YMg₄S₅ (space group I4/mmm, tetragonal) by r2SCAN => atomic volume 18.6 Å^3/atom
BaCa₃Se₄ (space group P6₃/mmc, hexagonal), at 600 K by r2SCAN+rVV10 => 50% quantile of the κL-weighted phonon frequency distribution for a 100 nm grain size 78 1/cm, 90% quantile of the κL-weighted phonon frequency distribution for a 100 nm grain size 127 1/cm
Ca₃Bi₂O (130) surface (space group Cmcm, orthorhombic) by r2SCAN+rVV10 => work function φ 3.83 eV
MgGa₂Se₂S₂ (space group R-3m, rhombohedral), vacant Se site, in the growth that favours it most by r2SCAN+rVV10 with HSE06 band edges (remark: further charges may be stable) => defect formation energy at mid-gap 2.29 eV
Ag₂BeSiS₄ (space group Pc, monoclinic), carriers: electrons by HSE06 => minimum vertical separation between the two lowest conduction bands near the CBM (HSE06, up to 5 eV) 0.62 eV
K₃TiO₃(NH₂) (space group P-1, triclinic) by r2SCAN => absolute value of the nuclear quadrupole coupling constant of nitrogen 2.95 MHz, maximum nitrogen nuclear quadrupole resonance (NQR) frequency 2.88 MHz
Mn(SO₄)F (space group C2/c, monoclinic) by r2SCAN+U shifted to the HSE06 gap => static refractive index n(0) 1.84, ε∞ 3.39, n(589 nm) 1.96, Δn(λ → ∞) 0.357, Δn at 589 nm 0.509, threshold energy for direct absorption of 1 per micrometer 2.68 eV
ZnTa₂N₄ (space group Fd-3m, cubic), neutral vacant Ta site, 28-atom cell by r2SCAN+D3(BJ) (remark: doubtful: the moment doesn't fit the electron count, so bands are partly filled on this k-mesh) => net μ_spin per cell 3.209 μB, max. atomic spin moment ms 0.530 μB
half-Heusler GdPtSb by r2SCAN => computed minimum vertical gap between the valence and conduction bands 0.38 eV
RbTeSe (space group C2, monoclinic) by r2SCAN + SOC => SOC-induced valence-band spin splitting 43 meV, spin-splitting coefficient αVB 0.22 eV Å, spin-splitting energy ΔE (CB) 85 meV, spin-splitting strength α in the conduction band 0.78 eV Å
quartz-type boron arsenate by HSE06 => computed minimum vertical gap between the valence and conduction bands 6.67 eV
AuRh₂Se₄ (space group Fd-3m, cubic) by r2SCAN => ΔEf -0.41 eV atom⁻¹
BaHf(BO₃)₂ (space group R-3c, rhombohedral), vacant O site by the study of a defect (r2SCAN, against HSE06's band edges) => mid-gap defect formation energy in the most favourable chemical-potential limit 1.55 eV
KGaPo₂ (space group I4/mcm, tetragonal) by HSE06 (remark: without LO-TO splitting) => top zone-centre optical mode 203 1/cm
SrGeS₃ (space group C2/m, monoclinic) by HSE06 => computed energy band gap 2.98 eV
HfIn₃N₄ (space group Pm-3m, cubic), +0.8% biaxial strain in the (110) plane by HSE06 => density of states within about 0.2 eV of the Fermi energy 0.242 states/eV per atom, strain energy 1.065 meV/atom, average in-plane stress (tensile positive) 1.725 GPa